Computed values

- La3Zn2Ga4 (space group C2/m): r²SCAN ΔE_hull 29 meV/atom, cohesive energy 3.56 eV atom⁻¹, electronic DOS g(EF) 0.60 per eV per atom, unrenormalized Sommerfeld coefficient γ0 12.69 mJ/(mol K²), ρ 6.40 g cm⁻³
- NbCoP (space group Pnma, no. 62): r²SCAN ΔE_hull 0.0 meV/atom, cohesive energy 5.73 eV atom⁻¹, electronic DOS g(EF) 0.44 per eV per atom, unrenormalized Sommerfeld coefficient γ0 3.12 mJ/(mol K²), ρ 7.99 g cm⁻³
- LaFeC2 (space group Cc, no. 9): r²SCAN ΔE_hull 41 meV/atom, cohesive energy 6.16 eV atom⁻¹, electronic DOS g(EF) 0.05 per eV per atom, unrenormalized Sommerfeld coefficient γ0 0.48 mJ/(mol K²), ρ 6.50 g cm⁻³
- IrPd2Pt6 (space group C2/m, no. 12): r²SCAN ΔE_hull 56 meV/atom, cohesive energy 5.46 eV atom⁻¹, electronic DOS g(EF) 1.70 per eV per atom, unrenormalized Sommerfeld coefficient γ0 36.00 mJ/(mol K²), ρ 19.29 g cm⁻³, E_form (SOC) 0.022 eV atom⁻¹
- LaRuGe2 (space group Pnma, no. 62): r²SCAN ΔE_hull 39 meV/atom, cohesive energy 5.21 eV atom⁻¹, electronic DOS g(EF) 0.48 per eV per atom, unrenormalized Sommerfeld coefficient γ0 4.52 mJ/(mol K²), ρ 7.78 g cm⁻³
- Zr4Zn (space group I4/m, no. 87): r²SCAN ΔE_hull 78 meV/atom, cohesive energy 4.90 eV atom⁻¹, electronic DOS g(EF) 0.92 per eV per atom, unrenormalized Sommerfeld coefficient γ0 10.80 mJ/(mol K²), ρ 6.70 g cm⁻³
- MgAg8Al2 (space group C2/m): r²SCAN ΔE_hull 16 meV/atom, cohesive energy 2.97 eV atom⁻¹, electronic DOS g(EF) 0.24 per eV per atom, unrenormalized Sommerfeld coefficient γ0 6.3 mJ/(mol K²), ρ 8.43 g cm⁻³
- La9Mg5Ni4 (space group P4/mmm, no. 123): r²SCAN ΔE_hull 28 meV/atom, cohesive energy 3.65 eV atom⁻¹, electronic DOS g(EF) 0.84 per eV per atom, unrenormalized Sommerfeld coefficient γ0 35.5 mJ/(mol K²), ρ 5.36 g cm⁻³
- NdAu2In (space group Fm-3m): r²SCAN (remark: 4f levels left out) ΔE_hull 2 meV/atom, electronic DOS g(EF) 0.37 per eV per atom, unrenormalized Sommerfeld coefficient γ0 3.48 mJ/(mol K²), ρ 12.17 g cm⁻³, E_form (SOC) -0.757 eV atom⁻¹
- Ta2Ru (space group I4/mmm): r²SCAN ΔE_hull 15 meV/atom, cohesive energy 7.74 eV atom⁻¹, electronic DOS g(EF) 0.65 per eV per atom, unrenormalized Sommerfeld coefficient γ0 4.59 mJ/(mol K²), ρ 15.55 g cm⁻³, E_form (SOC) -0.349 eV atom⁻¹
- K2AgPbBr6 (space group P21/c, no. 14): r²SCAN+rVV10 ΔE_hull 24 meV/atom, cohesive energy 2.90 eV atom⁻¹, electronic DOS g(EF) 0.22 per eV per atom, unrenormalized Sommerfeld coefficient γ0 5.2 mJ/(mol K²), ρ 4.57 g cm⁻³, E_form (SOC) -1.178 eV atom⁻¹
- BaCu3 (space group Pmmn, no. 59): r²SCAN ΔE_hull 13 meV/atom, cohesive energy 3.44 eV atom⁻¹, electronic DOS g(EF) 0.40 per eV per atom, unrenormalized Sommerfeld coefficient γ0 3.80 mJ/(mol K²), ρ 6.40 g cm⁻³
- Ni2GaAl (space group Fm-3m, no. 225): r²SCAN ΔE_hull 18 meV/atom, cohesive energy 4.46 eV atom⁻¹, electronic DOS g(EF) 0.41 per eV per atom, unrenormalized Sommerfeld coefficient γ0 3.84 mJ/(mol K²), ρ 7.53 g cm⁻³
- VCo10B3 (space group Fm-3m, no. 225): r²SCAN ΔE_hull 73 meV/atom, cohesive energy 5.18 eV atom⁻¹, electronic DOS g(EF) 0.46 per eV per atom, unrenormalized Sommerfeld coefficient γ0 15.3 mJ/(mol K²), ρ 8.15 g cm⁻³
- CaLa6In5 (space group Immm, no. 71): r²SCAN ΔE_hull 61 meV/atom, cohesive energy 3.68 eV atom⁻¹, electronic DOS g(EF) 0.77 per eV per atom, unrenormalized Sommerfeld coefficient γ0 21.6 mJ/(mol K²), ρ 6.27 g cm⁻³
- YZr5Al3 (space group P63/mcm, no. 193): r²SCAN ΔE_hull 69 meV/atom, cohesive energy 5.15 eV atom⁻¹, electronic DOS g(EF) 0.75 per eV per atom, unrenormalized Sommerfeld coefficient γ0 16.02 mJ/(mol K²), ρ 5.42 g cm⁻³
- CuAu4Zn2Al (space group R-3m, no. 166): r²SCAN ΔE_hull 23 meV/atom, cohesive energy 3.24 eV atom⁻¹, electronic DOS g(EF) 0.24 per eV per atom, unrenormalized Sommerfeld coefficient γ0 4.64 mJ/(mol K²), ρ 13.59 g cm⁻³, E_form (SOC) -0.235 eV atom⁻¹
- SrZn2Al5 (space group Immm, no. 71): r²SCAN ΔE_hull 41 meV/atom, cohesive energy 3.01 eV atom⁻¹, electronic DOS g(EF) 0.24 per eV per atom, unrenormalized Sommerfeld coefficient γ0 4.48 mJ/(mol K²), ρ 3.84 g cm⁻³
- FePd6Zn5 (space group C2/m, no. 12): r²SCAN ΔE_hull 14 meV/atom, cohesive energy 3.56 eV atom⁻¹, electronic DOS g(EF) 0.27 per eV per atom, unrenormalized Sommerfeld coefficient γ0 7.6 mJ/(mol K²), ρ 10.14 g cm⁻³
- IrPt3B2 (space group C2/m, no. 12): r²SCAN ΔE_hull 43 meV/atom, cohesive energy 6.33 eV atom⁻¹, electronic DOS g(EF) 0.32 per eV per atom, unrenormalized Sommerfeld coefficient γ0 4.56 mJ/(mol K²), ρ 17.13 g cm⁻³, E_form (SOC) -0.208 eV atom⁻¹
- Sr2InIrO6 (space group Fm-3m, no. 225): r²SCAN ΔE_hull 49 meV/atom, cohesive energy 5.05 eV atom⁻¹, electronic DOS g(EF) 0.39 per eV per atom, unrenormalized Sommerfeld coefficient γ0 9.2 mJ/(mol K²), ρ 7.26 g cm⁻³, E_form (SOC) -2.052 eV atom⁻¹
- YNi2Al (space group Pmma): r²SCAN ΔE_hull 43 meV/atom, cohesive energy 4.77 eV atom⁻¹, electronic DOS g(EF) 0.52 per eV per atom, unrenormalized Sommerfeld coefficient γ0 4.88 mJ/(mol K²), ρ 5.96 g cm⁻³
- CuAl2O4 (space group Cm, no. 8): r²SCAN ΔE_hull 68 meV/atom, cohesive energy 5.72 eV atom⁻¹, electronic DOS g(EF) 0.18 per eV per atom, unrenormalized Sommerfeld coefficient γ0 2.94 mJ/(mol K²), ρ 4.59 g cm⁻³ [experiment: CuAl2O4 (spinel, Fd-3m): density = 4.55 g/cm³ (X-ray density)]
- ZrNb2Sb (space group Cmcm, no. 63): r²SCAN ΔE_hull 4 meV/atom, cohesive energy 5.74 eV atom⁻¹, electronic DOS g(EF) 0.59 per eV per atom, unrenormalized Sommerfeld coefficient γ0 5.60 mJ/(mol K²), ρ 8.15 g cm⁻³, E_form (SOC) -0.466 eV atom⁻¹